r2SCAN meta-GGA gives Ba2GaNbO6 (Fm-3m) an electron Frohlich coupling of 3.77, an electron polaron binding of 293 meV, a hole Frohlich coupling of 3.46, a hole polaron binding of 268 meV and a mean longitudinal polar phonon of 74 meV. r2SCAN+rVV10 and r2SCAN predicts that BiSiTe₃ (No. 148) has an electron Frohlich coupling of 0.406, an electron polaron binding of 6.1 meV, an electron polaron mass of 0.16 m_e, a hole Frohlich coupling of 0.940, a hole polaron binding of 15 meV and a hole polaron mass of 0.79 m_e. r2SCAN+rVV10 and r2SCAN predicts that In₂CaSe₄ (No. 66) has an electron Frohlich coupling of 1.39, an electron polaron binding of 35 meV, an electron polaron mass of 0.57 m_e, a hole Frohlich coupling of 1.42, a hole polaron binding of 35 meV and a hole polaron mass of 0.78 m_e. r2SCAN+rVV10 and r2SCAN predicts that YBaS₂F (No. 123) has an electron Frohlich coupling of 3.16, an electron polaron binding of 88 meV, an electron polaron mass of 0.87 m_e, a hole Frohlich coupling of 3.94, a hole polaron binding of 111 meV and a hole polaron mass of 1.9 m_e. r2SCAN+rVV10 and r2SCAN gives brucite MgO₂H₂ an electron Frohlich coupling of 2.12, an electron polaron binding of 192 meV, an electron polaron mass of 0.69 m_e, a hole Frohlich coupling of 5.55 and a mean longitudinal polar phonon of 88 meV. r2SCAN meta-GGA predicts that Ti₂ZrO₆ (No. 8) has an electron Frohlich coupling of 3.56, an electron polaron binding of 308 meV and a mean longitudinal polar phonon of 82 meV. r2SCAN meta-GGA predicts that SnLaF₇ (No. 4) has an electron Frohlich coupling of 5.37, an electron polaron binding of 260 meV, an electron polaron mass of 4.5 m_e, a hole Frohlich coupling of 29.2 and a mean longitudinal polar phonon of 45 meV. r2SCAN meta-GGA predicts that Hg2PO3F (Ibam) has an electron Frohlich coupling of 2.40, an electron polaron binding of 84 meV, an electron polaron mass of 0.60 m_e, a hole Frohlich coupling of 3.01, a hole polaron binding of 106 meV and a hole polaron mass of 1.1 m_e. r2SCAN+rVV10 and r2SCAN gives SrThBr6 (Pmma) an electron Frohlich coupling of 8.66, a hole Frohlich coupling of 4.96, a hole polaron binding of 111 meV and a mean longitudinal polar phonon of 21 meV. r2SCAN meta-GGA gives MgLi₂Si (No. 215) an electron Frohlich coupling of 0.470, an electron polaron binding of 18 meV, a hole Frohlich coupling of 0.331, a hole polaron binding of 13 meV, a hole polaron mass of 0.28 m_e and a mean longitudinal polar phonon of 38 meV. r2SCAN meta-GGA predicts that Sm₂OS₂ (No. 14) has an electron Frohlich coupling of 2.85, an electron polaron binding of 129 meV, a hole Frohlich coupling of 2.06, a hole polaron binding of 93 meV and a mean longitudinal polar phonon of 44 meV. r2SCAN meta-GGA gives SrZrWO6 (P-31c) an electron Frohlich coupling of 4.59, an electron polaron binding of 332 meV, an electron polaron mass of 7.6 m_e, a hole Frohlich coupling of 5.14, a hole polaron binding of 376 meV and a hole polaron mass of 13 m_e. r2SCAN meta-GGA gives PdK₂C₂ (No. 164) an electron Frohlich coupling of 2.04, an electron polaron binding of 35 meV, an electron polaron mass of 0.63 m_e, a hole Frohlich coupling of 4.30, a hole polaron binding of 86 meV and a mean longitudinal polar phonon of 16 meV. r2SCAN+rVV10 and r2SCAN predicts that Li₂TeO₃ (No. 15) has an electron Frohlich coupling of 3.40, an electron polaron binding of 256 meV, an electron polaron mass of 5.4 m_e and a mean longitudinal polar phonon of 73 meV. r2SCAN meta-GGA predicts that BiY₃O₆ (No. 148) has an electron Frohlich coupling of 6.66, a hole Frohlich coupling of 5.43, a hole polaron binding of 314 meV and a mean longitudinal polar phonon of 54 meV. r2SCAN meta-GGA predicts that Al₄ZnAs₄Se (No. 160) has an electron Frohlich coupling of 0.324, an electron polaron binding of 13 meV, an electron polaron mass of 0.37 m_e, a hole Frohlich coupling of 0.484 and a hole polaron binding of 20 meV.